CuHg [P-6m2] was studied in LAK (remark: doubtful), where its mean Fermi velocity equals 11.81 10⁵ m/s.